DFT (r2SCAN) run on orthorhombic FeSiB [Cmcm], (1 3 1) facet (remark: on (131), next to B, Fe and Si) finished: r2SCAN dissociative adsorption energy of H2 (adjacent fragments) = -0.50 eV